compound & symmetry & case & method & remark & result \\
\hline
strontium lanthanum niobium oxide Sr$_{2}$LaNbO$_{6}$ & R$\bar{3}$ & - & DFT (r2SCAN) & - & calculated E$_{g}$ 3.77 eV \\
barium yttrium gallium telluride Ba$_{2}$YGaTe$_{5}$ & Cmc2$_{1}$ & hydrogen interstitial & hybrid DFT (HSE06) & further charges may be stable & E(-/+) - E$_{VBM}$ 1.03 eV; E$_{CBM}$ - E(-/+) 0.05 eV \\
BaRuSi & Cmcm & - & r²SCAN+rVV10 & - & Ba 5p orbital occupancy per atom 6.0; barycentre of the filled part of the Ba 5p band referenced to the Fermi energy -14.03 eV; Ru 4d orbital occupancy per atom 7.7; barycentre of the filled part of the Ru 4d band referenced to the Fermi energy -2.40 eV; Si 3p orbital occupancy per atom 3.0; barycentre of the filled part of the Si 3p band referenced to the Fermi energy -2.94 eV \\
gallium aluminum arsenide Ga$_{5}$AlAs$_{6}$ & C222 & - & r²SCAN0 & - & calculated E$_{g}$ 2.56 eV \\